Computed values

DFT (r2SCAN) gives amorphous GeO2 on monolayer WS2 (remark: a learned potential made the glass; this method failed its lab check) a volumetric mass density of the gate dielectric of 3.559 g cm⁻³ and a high-frequency dielectric constant of the insulator of 2.553.
DFT (r2SCAN) gives the a-Nb0.7Ti0.3O1.43N0.61/Si interface (remark: a learned potential made the glass; this method failed its lab check) a volumetric mass density of the gate dielectric of 4.059 g cm⁻³ and a high-frequency dielectric constant of the insulator of 5.724.
DFT (r2SCAN) gives amorphous Zn0.6Ti0.4O1.4 on 4H-SiC (remark: a learned potential made the glass) a volumetric mass density of the gate dielectric of 4.396 g cm⁻³ and a high-frequency dielectric constant of the insulator of 4.206.
DFT (r2SCAN) gives the a-Hf0.7Si0.3O2/InGaSb2 interface (remark: a learned potential made the glass; this method failed its lab check) a volumetric mass density of the gate dielectric of 6.655 g cm⁻³ and a high-frequency dielectric constant of the insulator of 3.374.
DFT (r2SCAN) predicts that the a-Ga0.6Si0.4O1.46N0.16/GaN interface (remark: a learned potential made the glass) has a volumetric mass density of the gate dielectric of 3.484 g cm⁻³ and a high-frequency dielectric constant of the insulator of 2.761.
DFT (r2SCAN) predicts that the a-Zr0.9Al0.1O1.95/Si interface (remark: a learned potential made the glass; this method failed its lab check) has a volumetric mass density of the gate dielectric of 5.057 g cm⁻³ and a high-frequency dielectric constant of the insulator of 4.309.